Computed values

At the DFT-PBEsol level, the neutral vanadium vacancy (Vac_V) (next to 8 Pd and 4 V) in V3Pd5 (Cmmm, No. 65) (32-atom cell, V-rich) shows a defect formation energy of 2.02 eV. According to SCAN+rVV10, the neutral Ba vacancy (V_Ba) (4-fold site) in Ba5BiAs2 (I4/mcm, No. 140) (32-atom cell, from the pure elements) (remark: doubtful: it includes the strain energy of another functional's geometry) has a defect formation energy of 1.03 eV. According to DFT-PBEsol, a neutral Fe vacancy in FeSb2O6 (P42/mnm) (36-atom cell, from the pure elements) has a defect formation energy of 2.38 eV. According to DFT (r2SCAN), the neutral Y vacancy (V_Y) in Pu2C3-type diyttrium tricarbide (Y-rich) has a defect formation energy of 2.93 eV. At the vdW-DF-C09 level, the neutral O vacancy (V_O) (next to 2 Mn and 1 Ti) in TiMnO4 (P21/c, No. 14) (36-atom cell, from the pure elements) (remark: doubtful: it includes the strain energy of another functional's geometry) shows a defect formation energy of 3.48 eV. According to DFT (r2SCAN), the neutral Sn vacancy (V_Sn) in ilmenite-type zinc tin trioxide (Sn-rich) has a defect formation energy of 9.75 eV. According to DFT (r2SCAN), a neutral Au vacancy in Au2Al (Pnma) (site 4c at 0.09 0.25 0.12, Au-rich) has a defect formation energy of 0.45 eV. At the PET-OMat-S+D3(BJ) (machine-learned potential) level, neutral B on the Ga site (B_Ga) in GaBP2 (Pmc21, No. 26) (32-atom cell, from the pure elements) shows a defect formation energy of 0.36 eV. According to DFT-PBEsol, the neutral Pd vacancy (V_Pd) in Ba8Pt3Pd2 (C2/m, No. 12) (26-atom cell, from the pure elements) has a defect formation energy of 0.49 eV. According to optB88-vdW, neutral Si on the Sn site (Si_Sn) (next to 1 Ge, 1 Si and 2 Sn) in Sn5Ge4Si3 (Cm, No. 8) (36-atom cell, from the pure elements) (remark: doubtful: it includes the strain energy of another functional's geometry) has a defect formation energy of -0.54 eV. At the hybrid DFT (HSE06) level, neutral O in an interstitial position (O_i) in RuRh7 (Fm-3m, No. 225) (32-atom cell, Rh-rich) (remark: doubtful: it includes the strain energy of another functional's geometry) shows a defect formation energy of 0.62 eV. According to DFT (r2SCAN), a neutral O vacancy in Rb2Mo3O10 (C2/c) (O-rich) has a defect formation energy of 3.50 eV. At the DFT (r2SCAN) level, a neutral Ba vacancy in Ba2NF (R-3m) (Ba-rich) shows a defect formation energy of 2.93 eV. According to DFT-PBEsol, neutral Al on the La site (Al_La) in La2Ag3GaAl4 (P-4m2, No. 115) (30-atom cell, from the pure elements) has a defect formation energy of 3.42 eV. At the r2SCAN+D3(BJ)-ATM level, the neutral Ga vacancy (V_Ga) (next to 2 P and 2 Sb) in InGa2P2Sb (Cm, No. 8) (36-atom cell, from the pure elements) (remark: doubtful) shows a defect formation energy of 3.02 eV. According to DFT (r2SCAN), the neutral Al vacancy (V_Al) in cubic aluminum trifluoride (Al-rich) has a defect formation energy of 19.67 eV. According to DFT (r2SCAN), the neutral Ga vacancy (V_Ga) (site 2 of 2) in Mg3Ga2SnO8 (Cm, No. 8) (28-atom cell, from the pure elements) has a defect formation energy of 9.53 eV. According to WC, neutral H in an interstitial position (H_i) in Ti5P3 (P63/mcm, No. 193) (32-atom cell, P-rich) (remark: doubtful: it includes the strain energy of another functional's geometry) has a defect formation energy of -0.56 eV. At the DFT (r2SCAN) level, the neutral Ti vacancy (V_Ti) in Hf2Ti2C3 (C2/m, No. 12) (Ti-rich) shows a defect formation energy of 5.69 eV. According to DFT (r2SCAN), a neutral As vacancy in BaCr2As2 (I4/mmm) (As-rich) has a defect formation energy of 2.91 eV. According to DFT (r2SCAN), the neutral Pt vacancy (V_Pt) in ZrPtGa (P-62c, No. 190) (site 2b at 0 0 0.25, Pt-rich) has a defect formation energy of 2.98 eV. At the DFT (r2SCAN) level, a neutral O vacancy (site 2 of 2) in Sc2CoSnO6 (R3) (40-atom cell, from the pure elements) shows a defect formation energy of 5.28 eV. At the rev-vdW-DF2 level, a neutral Al vacancy (site 1 of 9) in PtNiAl3 (P3m1) (45-atom cell, from the pure elements) (remark: doubtful: it includes the strain energy of another functional's geometry) shows a defect formation energy of 3.08 eV. According to DFT-PBEsol, neutral Sc on the Sb site (Sc_Sb) in ScSbO4 (I41md, No. 109) (24-atom cell, from the pure elements) has a defect formation energy of -1.79 eV.